Simulation summary

At the r²SCAN+rVV10 level, a random substitutional alloy of Hf0.952W0.048Se2 (space group P-3m1) shows a mean absolute spin magnetic moment within W atomic spheres of 1.12 μ_B.

At the r2SCAN level, a random substitutional alloy of CoAl0.233Zr0.767 (space group Pm-3m) shows a mean absolute spin magnetic moment within Co atomic spheres of 1.28 μ_B and a mean absolute spin magnetic moment within Zr atomic spheres of 0.23 μ_B.

At the r2SCAN level, a random alloy of CoAl0.5Ga0.5 (space group Pm-3m) shows a mean absolute spin magnetic moment within Co atomic spheres of 0.63 μ_B.

According to r²SCAN+U, a random substitutional alloy of CaV0.125Ti0.875O3 (space group Pnma) has a mean absolute spin magnetic moment within V atomic spheres of 0.77 μ_B.

At the r2SCAN level, a random alloy of Gd3Bi0.75Sb0.25O3 (space group C2/m) shows a mean absolute spin magnetic moment within Gd atomic spheres of 6.84 μ_B.